{"formula": "Mg3V2O8", "sg": "Cmce, orthorhombic", "xc": "DFT-r2SCAN", "fixed-lattice dE_VBM/dT at 300 K [meV/K]": 0.39, "VBM ZPR (fixed lattice) [meV]": 359, "phonon-induced shift of the valence band top at T = 300 K in a fixed cell [meV]": 416}
{"formula": "half-Heusler TiCoSb", "xc": "DFT-r2SCAN", "fixed-lattice dE_VBM/dT at 300 K [meV/K]": 0.17, "VBM ZPR (fixed lattice) [meV]": 36, "phonon-induced shift of the valence band top at T = 300 K in a fixed cell [meV]": 66}
{"formula": "PbTi2O6", "sg": "C2/m, monoclinic", "xc": "DFT-r2SCAN", "temperature coefficient of the conduction band edge at 300 K (fixed lattice) [meV/K]": 0.04, "zero-point shift ΔE_CBM excluding lattice expansion [meV]": -92, "conduction band edge shift at 300 K (fixed lattice) [meV]": -81}
{"formula": "antiferrodistortive SrTiO3", "xc": "DFT-r2SCAN", "fixed-lattice dE_VBM/dT at 300 K [meV/K]": 0.04, "VBM ZPR (fixed lattice) [meV]": 244, "phonon-induced shift of the valence band top at T = 300 K in a fixed cell [meV]": 229}